Calculated properties

| compound | space group | case | functional | remark | result |
|---|---|---|---|---|---|
| Mg3Fe2Ga | Fd-3m | - | DFT (r2SCAN) | - | average Bader charge of Mg 1.33 e; average Bader charge of Fe -1.53 e; average Bader charge of Ga -0.93 e |
| Mn6MgAs4 | P-6m2 | - | DFT (r2SCAN) | - | Mn 3d projected DOS at the Fermi level (states/eV per Mn atom) 0.62; As 4s projected DOS at the Fermi level (states/eV per As atom) 0.015; As 4p projected DOS at the Fermi level (states/eV per As atom) 0.19 |
| Ag3Au7Sn2 | P2/m | 119Sn Mössbauer spectrum | DFT (r2SCAN) | - | Sn Mössbauer shift δ (w.r.t. CaSnO3 or SnO2) 2.09 mm/s; quadrupole splitting ΔEQ of Sn 0.59 mm/s; Vzz at the Sn nucleus -7.01 ×10²¹ V/m²; ηQ(Sn) 0.22 |
| Ga4Sr3O9 (0 1 0) | P-1 | Sr-terminated, with O beneath and, on the other side, O-terminated, with Ga beneath | DFT (r2SCAN) | - | mean E_surf 1.05 J/m²; offset of occupied surface levels above the VB edge 0.43 eV; average tensile surface stress (τ11 + τ22)/2 -0.3 N/m |
| R-3m As(0001) on P-4m2 InGaSb2(100) [zincblende (110)] | - | - | r2SCAN+rVV10 with HSE06 band edges | this method failed a lab check: a barrier's change between two metals on one substrate | electron barrier height -0.09 eV; hole barrier height 0.21 eV |
| Cu2AuBa | R-3m | - | PET-OMat-S (machine-learned potential) | - | second-order elastic constant C44 8.75 GPa; Poisson's ratio νH in the Hill approximation 0.377; longitudinal wave velocity of the polycrystalline aggregate 2.893 km s⁻¹; shear sound speed (polycrystalline) 1.286 km s⁻¹; θD from the mean sound velocity 150.4 K |
| BiSn2Ca2 | P4/mbm | - | r2SCAN+rVV10 | - | avg. Bader vol. (Ca) 15.8 Å^3; avg. Bader vol. (Sn) 38.4 Å^3; avg. Bader vol. (Bi) 40.9 Å^3 |
| LaYNi4In2 | Pmm2 | - | DFT (r2SCAN) | metallic, and in good metals electrons carry most of the heat | K/G 2.31; longitudinal speed of sound 4.27 km s⁻¹; shear wave velocity 2.24 km s⁻¹; Debye-averaged speed of sound 2.50 km s⁻¹; θD 282 K; minimum phonon thermal conductivity 0.70 W m⁻¹ K⁻¹ |
| SrMo2H8 | Cm | - | hybrid DFT (HSE06) | - | calculated band gap 0.00 eV |
| Ca2AtCl3 | C2/m | - | r2SCAN+rVV10 | - | average Bader charge of Ca 1.57 e; average Bader charge of At -0.70 e; average Bader charge of Cl -0.82 e |
| Sr3Ti2O7(001) with a TiAl(110) overlayer | - | - | r2SCAN+rVV10 | - | minimum interfacial distance 1.90 Å; interface dipole 2.86 eV |
| monoclinic indium digermanate | - | +1.5% (001) biaxial strain, out-of-plane dimension fixed | vdW-DF | - | E(ε) − E(0) 4.771 meV per atom; average in-plane stress (σxx + σyy)/2 (tensile > 0) 3.516 GPa |
| Al4Cu2NiMn | R-3m | - | DFT (r2SCAN) | - | ΔHf -0.27 eV/atom |
| Mn4Ti3Sb | Im-3m | double counting: fixed, bands: pbesol, kelvin: 600 | PBEsol+DMFT at 600 K with a fixed double counting, paramagnetic | - | paramagnetic DMFT band gap 0.0 eV; DMFT mass enhancement 2.08; Sommerfeld coefficient γ per formula unit from DMFT 59.0 mJ/(mol K²); largest dynamically screened local magnetic moment along a single axis in the paramagnetic phase (DMFT) 1.01 Bohr magnetons; maximum root-mean-square z component of the instantaneous local moment in DMFT 2.22 Bohr magnetons |
| Ag3As2O8 | P-1 | - | DFT (r2SCAN) | - | net magnetic moment μ 0.08 μ_B/atom |
| AlCrW | Pnma | - | DFT (r2SCAN) | - | DOS at the Fermi level (SOC included) 0.08 per eV per atom; cohesion energy calculated with SO coupling 4.91 eV/atom |
| columbite-type magnesium metavanadate | - | - | DFT (r2SCAN) | - | calculated band gap 2.48 eV |
| CaAg2PuCl8 | P2/m | - | r2SCAN+rVV10 | - | net magnetic moment μ 0.00 μ_B/atom |
| Rb3Mn2PaO8 | C2 | - | r2SCAN+U | - | electron effective mass mn* (density of states) 7.9 m_0; electron effective density of states (Nc) at room temperature 5.6e+20 cm^-3; separation between the lowest conduction band and the next one of the same spin 0.01 eV; E_CBM(opposite spin) − E_CBM 1.39 eV; hole effective mass 2.8 m_0; mdh* 3.2 m_0 |
| Ni(001) deposited on SrO(001) | - | - | r2SCAN+rVV10 | - | film–substrate separation 2.36 Å |
| GaAs/Si0.0625Ge0.9375 on GaAs(110) | - | - | HSE06 + spin-orbit coupling | this method failed a lab check: barrier for electrons | CBM of the second layer relative to the first layer -0.031 eV |
| Al6ZnNi3 | P-3m1 | - | DFT (r2SCAN) | - | calculated density 4.76 g/cc; energy relative to competing phases 17 meV per atom; cohesive energy 4.17 eV/atom; total DOS at the Fermi energy 0.20 per eV per atom |
| TeSe3O | P1 | - | hybrid DFT (HSE06) | - | calculated smallest valence-to-conduction band gap at the same k-point 1.961 eV; directionally averaged hole effective mass (harmonic mean) 0.710 m_0 |
| AlCrRh2 | P4/mmm | - | r2SCAN + spin-orbit coupling | - | magnetocrystalline anisotropy constant -0.72 MJ/m³; magnetocrystalline anisotropy energy -0.24 meV per magnetic atom |
| ZnNa3K3F8 | R-3m | - | r2SCAN shifted to the HSE06 gap | - | refractive index extrapolated to infinite wavelength 1.37; electronic contribution to the dielectric constant 1.87; n(589 nm) 1.37; Δn(λ → ∞) 0.004; optical anisotropy Δn (589 nm) 0.004; reciprocal dispersive power 98 |
| InNb4C2P | P-6m2 | - | DFT (r2SCAN) | - | K0 188 GPa |
| Cu2Sc | I4/mmm | - | DFT (r2SCAN) | without LO-TO splitting | top zone-centre optical mode 263 1/cm |
| Zn2MgO3 | Immm | CB electrons | r2SCAN + spin-orbit coupling | - | Seebeck coefficient (1e+18 cm⁻³ doping, 600 K) -414 μV K⁻¹; Seebeck coefficient (1e+19 cm⁻³ doping, 600 K) -222 μV K⁻¹; Seebeck coefficient (1e+20 cm⁻³ doping, 600 K) -75 μV K⁻¹ |
| NbBaSbO6 | P-31c | H in an interstitial position | r2SCAN with HSE06 band edges | further charges may be stable | ε(1+/0) − Ev 3.55 eV; Ec − ε(1+/0) 0.65 eV |
| scandium dioxide (ScO2) | C2/m | C on the O site, Wyckoff 4i, x = 0.4, y = 0, z = 0.55, at equilibrium with the decomposition phases | r2SCAN with HSE06 band edges | - | ΔEf(q = +2) with the Fermi energy at the VBM 3.54 eV; ΔEf(q = +1) with the Fermi energy at the VBM 4.50 eV |
| PdScMg2 | F-43m | - | DFT (r2SCAN) | - | calculated band gap 0.00 eV |
| NpInCdBr6 | P-31c | - | r2SCAN+U | - | number of 5f electrons per neptunium atom in filled states 4.2; centroid of the occupied Np 5f PDOS (E_VBM = 0) -0.41 eV; number of 4p electrons per bromine atom in filled states 5.4; centroid of the occupied Br 4p PDOS (E_VBM = 0) -2.44 eV |